Simulation summary

With PBE0, we obtain for NaMgF3 (R3c) a magnetic moment of 0.00 μB/formula unit.
With r2SCAN meta-GGA, we obtain for CaIn2 (Imma) a magnetic moment of 0.00 μB/formula unit.
With MS2, we obtain for KFeTe2 (C2/c) a magnetic moment per formula unit of 0.00 μB.
With r2SCAN meta-GGA, we obtain for Bi5Ir3Mo12O48 (P1) a net magnetic moment of 0.00 μB per formula unit.
Calculations on Zr2VW (R-3m) with rev-vdW-DF2 yield a total spin moment per formula unit of 0.00 μB.
Calculations on Tl2Sn2Te3 (I213) with r2SCAN+rVV10 yield a net magnetic moment of 0.00 μB/formula unit.
Calculations on SrBr3 (R-3c) with r2SCAN meta-GGA yield a magnetic moment per formula unit of 0.99 μB.
Calculations on Fe2Ni5Al (I4/mmm) with r2SCAN meta-GGA yield a net magnetic moment per f.u. of 7.94 μB.
Calculations on Cr3Si (Fm-3m) with r2SCAN meta-GGA (remark: doubtful; another spin order may be lower) yield a magnetic moment per formula unit of 2.00 μB.
Calculations on Heusler Ni2HfAl with vdW-DF-cx yield a magnetic moment per formula unit of 0.00 μB.
Calculations on TaFe2Pt (I-4m2) with r2SCAN meta-GGA yield a total magnetic moment per formula unit of 4.23 μB.
With HSE06 hybrid DFT, we obtain for Gd7AlNbV7O32 (Cm) (remark: the magnetic order is undecided) a net magnetic moment of 7.00 μB per formula unit.